Simulation summary

crystal	space group	system	method	remark	result
Ca6Si2ON	Fm-3m, No. 225	-	DFT (r2SCAN)	-	reflectivity (450 nm) 30 %; reflectivity (550 nm) 27 %; reflectivity (633 nm) 23 %; reflectivity (650 nm) 22 %
potassium trimolybdate	C2/c, No. 15	-	DFT (r2SCAN)	-	highest longitudinal-optic (LO) polar mode frequency 991 cm^-1
FrRb(O2)2	C2/m, No. 12	-	DFT (r2SCAN)	-	magnetic moment per atom 0.33 Bohr magnetons per atom
KTlUBr6	P-31c, No. 163	-	r2SCAN+U shifted to the HSE06 gap	-	ordinary refractive index at 589 nm 1.84; c-axis refractive index at 589 nm 1.79
Cr3GaHfSe8	R3m, No. 160	-	r2SCAN+rVV10	-	highest spin moment of any atom 2.995 μ_B
Cs3In(O2)3	R32, No. 155	-	hybrid DFT (HSE06)	-	theoretical smallest direct gap 4.46 eV; theoretical electronic band gap Eg with SOC included 4.43 eV
SrLaCuRuO6	Pc	-	DFT (r2SCAN)	-	energy above the convex hull 5 meV per atom; cohesive energy Ec 5.48 eV/atom; crystal density 6.59 g/cc
cubic CdS(110) on top of cuprite Cu2O(110)	-	-	r2SCAN+rVV10	-	shortest film–substrate distance 2.14 Å
Rh5Ir	C2/m, No. 12	-	DFT (r2SCAN)	-	C11 525 GPa; C12 210 GPa; C13 160 GPa; C22 480 GPa; C23 209 GPa; C33 528 GPa
KCa(NH2)3	P2_1/c, No. 14	-	DFT (r2SCAN)	-	effective mass of electrons 0.49 m₀
low quartz (silica)	-	point defect Hf_Si	hybrid DFT (HSE06)	at or just beyond a band edge in HSE06	(0/-) CTL above the VBM 7.77 eV; (0/-) CTL below the CBM 0.01 eV
In0.8125Al0.1875P/InP on In0.8125Al0.1875P(001)	-	-	HSE06 with spin–orbit coupling	-	CBM of InP relative to In0.8125Al0.1875P -0.257 eV; VBM of In0.8125Al0.1875P relative to InP -0.160 eV; theoretical band gap Eg of In0.8125Al0.1875P 1.822 eV; theoretical band gap Eg of InP 1.405 eV
Ca2GeS4	Pnma	-	r2SCAN with spin–orbit coupling	-	energy separation of the spin-split valence bands 0.00 meV; VB spin-splitting coefficient α 0.00 eV Å; CB spin splitting 0.00 meV; conduction-band spin-splitting constant α 0.00 eV Å
FeB-type YbCu	-	-	DFT (r2SCAN)	-	ε′(633 nm) -13; imaginary dielectric function ε2(633 nm) 16
C18H15NO5	Cc, No. 9	-	r2SCAN+rVV10 shifted to the HSE06 gap	-	E_onset (direct absorption, α = 1/μm) 4.16 eV; theoretical absorption threshold measured from the band-gap energy 0.03 eV; E_onset (direct absorption, α = 10/μm) 5.05 eV; direct-transition absorption coefficient α(589 nm) 0.00 per μm; theoretical maximum power conversion efficiency of a 0.5 μm thick solar cell from direct absorption 0.0 %
Nb2Ir2GaBi	I-42d	-	DFT (r2SCAN)	-	Ga quadrupolar coupling constant CQ (absolute value) 3.66 MHz; highest nuclear quadrupole resonance frequency of gallium 1.83 MHz; principal EFG component Vzz at the Bi site 3.87 ×10²¹ V/m²; electric field gradient asymmetry η at the bismuth nucleus 0.00; Bi quadrupolar coupling constant CQ (absolute value) 39.5 MHz; highest nuclear quadrupole resonance frequency of bismuth 6.58 MHz
Rb2BaSnO4	I-4	-	DFT (r2SCAN)	-	principal EFG component Vzz at the Ba site 10.2 ×10²¹ V/m²; electric field gradient asymmetry η at the barium nucleus 0.00; Ba quadrupolar coupling constant CQ (absolute value) 58.0 MHz; highest nuclear quadrupole resonance frequency of barium 29.0 MHz; principal EFG component Vzz at the Sn site 8.40 ×10²¹ V/m²; electric field gradient asymmetry η at the tin nucleus 0.00
Hf2Au6Ga	C2/m, No. 12	-	DFT (r2SCAN)	-	absorptive part of the interband relative permittivity at 0.5 eV 36; absorptive part of the interband relative permittivity at 0.75 eV 37; absorptive part of the interband relative permittivity at 1 eV 34; absorptive part of the interband relative permittivity at 1.25 eV 32; absorptive part of the interband relative permittivity at 1.5 eV 27; absorptive part of the interband relative permittivity at 2 eV 22
KInPuCl5	P-1, No. 2	-	r2SCAN+rVV10	-	ΔHf -2.04 eV/atom
hexagonal boron nitride	-	Be_B–Be_B complex	hybrid DFT (HSE06)	-	pair binding energy (positive means attraction) for (Be_B-Be_B)^{+} from Be_B^{0} + Be_B^{0} + h⁺ 0.63 eV; pair binding energy (positive means attraction) for (Be_B-Be_B)^{0} from Be_B^{0} + Be_B^{0} 0.61 eV; pair binding energy (positive means attraction) for (Be_B-Be_B)^{-} from Be_B^{-} + Be_B^{0} 0.37 eV; pair binding energy (positive means attraction) for (Be_B-Be_B)^{2-} from Be_B^{-} + Be_B^{-} -1.21 eV
amorphous Si50Al40Ge10 oxide	-	-	r2SCAN+rVV10	a learned potential made the glass	Cahill-Pohl minimum thermal conductivity at room temperature 1.1 W m⁻¹ K⁻¹; Cahill–Pohl κ_min in the high-temperature limit 1.3 W m⁻¹ K⁻¹; longitudinal wave velocity 6.19 km s⁻¹; transverse sound velocity vt 3.58 km s⁻¹
Ba3In4O9	R32, No. 155	-	WC	doubtful: it includes the strain energy of another functional's geometry	ΔHf -2.12 eV/atom
ZrTi2Ni2Pd2As4	Pm, No. 6	-	DFT (r2SCAN)	-	4d-projected local density of states at the Fermi level per eV per zirconium atom 0.35; 3d-projected local density of states at the Fermi level per eV per titanium atom 0.62; 3d-projected local density of states at the Fermi level per eV per nickel atom 0.21; 4d-projected local density of states at the Fermi level per eV per palladium atom 0.091; 4s-projected local density of states at the Fermi level per eV per arsenic atom 0.006; 4p-projected local density of states at the Fermi level per eV per arsenic atom 0.068
La2Mg4NiRu	Amm2, No. 38	-	DFT (r2SCAN)	-	ε′(633 nm) -2.8; imaginary dielectric function ε2(633 nm) 21